First-principles data

triclinic Mg4SnN4 (space group P-1, triclinic) by r2SCAN => average Bader charge of Mg 1.69 e, average Bader charge of Sn 1.85 e, average Bader charge of N -2.15 e